DFT (r2SCAN) gives BaAgAlF6 (P312, No. 149) a VB1–VB2 splitting of 0.00 eV.
DFT (PBEsol) gives BaGa3Al (I4mm) a lowest zone-centre optic mode frequency (negative when imaginary) of 63.33 cm-1.
r²SCAN + spin-orbit coupling predicts that holes in beta-BeO has a thermopower at 300 K for a doping level of 1e+18 cm⁻³ of 644 μV/K, a thermopower at 300 K for a doping level of 1e+19 cm⁻³ of 446 μV/K, a thermopower at 300 K for a doping level of 1e+20 cm⁻³ of 253 μV/K and a thermopower at 300 K for a doping level of 1e+21 cm⁻³ of 101 μV/K.
DFT (r2SCAN) predicts that Na3CrZr2S6 (C2/m, No. 12) has a Drude plasma energy ħΩ_p of 1.90 eV, an rms band velocity at the Fermi level of 3.26 ×10⁵ m/s, a product of electrical resistivity ρ and carrier mean free path λ of 45.7 ×10⁻¹⁶ Ω m², a lowest free-carrier plasma energy of 0.82 eV, a highest plasma frequency ω_p in any direction of 2.34 eV and a product of resistivity and electron mean free path along the most favourable axis of 30.5 ×10⁻¹⁶ Ω m².
r²SCAN+rVV10 predicts that Bi2CdO2Se2 (P-4m2, No. 115) (temperature: 300) has a κ_L along c at 300 K (r2SCAN-BTE) of 0.62 W/m-K.
r²SCAN+U predicts that ZnMo2O4 (Fd-3m) has a shear modulus of elasticity of 42.0 GPa, a modulus of elasticity in tension of 116 GPa, a transverse contraction ratio of 0.39, a ρ_calc of 6.34 g/cm³, a bulk modulus (K) of 169 GPa and an elastic anisotropy (universal index) of 0.06.
DFT (r2SCAN) predicts that NiPtP (P21/m, No. 11) has a density of states at the Fermi level of 0.33 per eV per atom.
r²SCAN+U predicts that Na2FeInO4 (P2/m, No. 10) has a mean Bader basin volume V_Bader of Na of 7.8 Å³, a mean Bader basin volume V_Bader of Fe of 8.0 Å³, a mean Bader basin volume V_Bader of In of 11.5 Å³ and a mean Bader basin volume V_Bader of O of 14.2 Å³.
DFT (r2SCAN) gives HgPb2I4 (C2/m) a volume of 51.5 Å^3/atom.
Slack's formula on r²SCAN's elastic constants predicts that Pd3Pt5Se8 (P-4, No. 81) has a κ_L (Slack, 300 K) of 1.0 W/m-K.
DFT (r2SCAN) gives C14 YOs2 an ε_1 at 633 nm of -3.8 and an imaginary part of the dielectric function at 633 nm of 36.
HSE03 predicts that MgMnNi4Au2N2 (I4/mmm, No. 139) ((100) biaxial strain, ε = -1%) (remark: not the ground state; doubtful) has an E_strained − E_unstrained of 2.156 meV per atom and a half-trace of the in-plane stress tensor (compression negative) of -2.892 GPa.
DFT (r2SCAN) predicts that marcasite-type NiSe2 (Pnnm, No. 58) has an EFG tensor eigenvalue V_zz for Ni of 1.58 ×10²¹ V/m², an EFG asymmetry parameter η at the Ni site of 0.39, a magnitude of e²qQ/h at the Ni site of 6.18 MHz, a highest zero-field quadrupole resonance frequency of the Ni nuclei of 3.17 MHz, an EFG tensor eigenvalue V_zz for Se of 41.7 ×10²¹ V/m² and an EFG asymmetry parameter η at the Se site of 0.14.
MACE-MPA-0 (machine-learned potential) gives Mg2Hg2ZnS5 (I-4m2) a lowest zone-centre optic mode frequency (negative when imaginary) of 29.55 cm-1.
DFT (r2SCAN) predicts that Sc2Mg3Ag4 (P-3m1, No. 164) has an ε_1 at 633 nm of -7.1 and an imaginary part of the dielectric function at 633 nm of 9.7.
DFT (r2SCAN) gives MgYPd2(110) surface (P4/mmm, No. 123) (7.1-Å-thick slab) a surface energy of 1.07 J/m².